First-principles data

Formula & Symmetry & Theory & Result \\
\hline
TiSe$_3$ & P2$_1$/m & r²SCAN+rVV10 & volume of the unit cell 174.4 Å³; number of atoms in the cell 8 \\
Bi$_2$TaAsO$_8$ & P2/c & PBEsol & volume of the unit cell (Z = 2) 359.1 Å³; volume per atom 14.96 Å³ \\
Ba$_2$LaNbO$_6$ & C2/m & PBE+D3(BJ) & volume of the unit cell 322.0 Å³; number of formula units Z 2 \\
Ta$_3$O$_7$F & Cmmm & r2SCAN & volume of the unit cell (Z = 2) 312.0 Å³ \\
YMnAl$_{11}$ & C2/m & r2SCAN & volume of the unit cell (Z = 2) 432.6 Å³ \\
Ag$_2$ZnSiS$_4$ & Pc & HSE06 & volume of the unit cell 338.7 Å³; number of formula units Z 2; volume per atom 21.17 Å³ \\
PdAg$_2$Cu$_3$Sn$_2$ & Pm & PBE & volume of the unit cell 132.5 Å³; number of atoms in the cell 8 \\
Au2GeSe3 & Imm2 & r2SCAN & volume of the unit cell (Z = 2) 303.8 Å³; volume per atom 25.32 Å³ \\
ScIn$_2$P$_2$As & P$\bar{6}$m2 & PBE+D3(BJ) & volume of the unit cell (Z = 1) 163.0 Å³ \\
HfCuSiAs & P4/nmm & r2SCAN & volume of the unit cell (8 atoms) 126.7 Å³ \\
SnReS$_2$Se$_2$ & P3m1 & rev-vdW-DF2 & volume of the unit cell 130.9 Å³; number of atoms in the cell 6; volume per atom 21.82 Å³ \\
YW$_{15}$Ru$_{48}$ & Fmm2 & r2SCAN & volume of the unit cell (256 atoms) 3630 Å³ \\
FeCo$_4$Ga$_3$ & P4/mmm & MACE-MPA-0 (machine-learned potential) & volume of the unit cell 95.37 Å³; number of formula units Z 1; volume per atom 11.92 Å³ \\
PtAgCu2 & P2/m & EAM (force field) & volume of the unit cell 54.58 Å³; number of formula units Z 1 \\
CoPt$_2$Ni$_4$ & R3m & EAM (force field) & volume of the unit cell (hexagonal axes) 252.4 Å³; number of formula units Z 3 \\
Cs$_2$CoAuF$_6$ & I4/mmm & r²SCAN+U & volume of the unit cell (20 atoms) 365.2 Å³ \\
Ba4Pu3O10 & C2/m & r²SCAN+U & volume of the unit cell (Z = 2) 607.2 Å³; volume per atom 17.86 Å³ \\
HfRuIn$_5$ & P4/mmm & r2SCAN & volume of the unit cell 150.4 Å³; number of formula units Z 1 \\
C$_{13}$H$_{15}$NO$_6$ & P2$_1$ & r²SCAN+rVV10 & volume of the unit cell 585.2 Å³; number of formula units Z 2; volume per atom 8.360 Å³ \\
ZrSi4C5 & R3m & PET-OMAD-S+D3(BJ) (machine-learned potential) & volume of the unit cell (hexagonal axes, Z = 3) 336.8 Å³ \\
ZrTa$_3$Sn$_2$ & Fmm2 & PBEsol & volume of the unit cell (24 atoms) 475.8 Å³; volume per atom 19.83 Å³ \\
Ta$_4$Ge$_3$Sn & R3m & r2SCAN & volume of the unit cell (hexagonal axes) 466.7 Å³; number of formula units Z 3 \\
Ba$_2$SrSO$_6$ & Fm$\bar{3}$m & PET-MAD-S 1.6 (machine-learned potential) & volume of the unit cell (40 atoms) 544.7 Å³; volume per atom 13.62 Å³ \\
BiSbF & P21/c & r²SCAN+rVV10 & volume of the unit cell 1783 Å³; number of formula units Z 24; volume per atom 24.77 Å³ \\
In$_4$Te$_2$SeS & Pm & PET-MAD-S 1.6+D3(BJ) (machine-learned potential) & volume of the unit cell 249.5 Å³; number of formula units Z 1; volume per atom 31.18 Å³ \\
RbTiTaO5 & Pnma & HSE06 & volume of the unit cell 471.7 Å³; number of formula units Z 4; volume per atom 14.74 Å³ \\
Hg3Te2S & Imm2 & r²SCAN+rVV10 & volume of the unit cell (12 atoms) 377.3 Å³ \\
claudetite (As$_2$O$_3$) & - & rev-vdW-DF2 & volume of the unit cell (Z = 4) 318.2 Å³ \\
KBiSTe & R3m & HSE06 & volume of the unit cell (hexagonal axes, Z = 3) 382.4 Å³; volume per atom 31.87 Å³ \\
Ta2NbMo & F-43m & r2SCAN & volume of the unit cell (Z = 4) 276.8 Å³ \\
RbLiB$_2$O$_4$ & P2$_1$ & r2SCAN & volume of the unit cell (16 atoms) 205.1 Å³ \\
Cd$_2$Hg$_2$Se$_3$Te & Pm & Stillinger-Weber (force field) & volume of the unit cell 234.0 Å³; number of formula units Z 1 \\